Computed values

compound  space group  theory  magnetic moment [μB per formula unit]
Fe₈Co₇Rh₃  P4/mbm  r²SCAN  40.17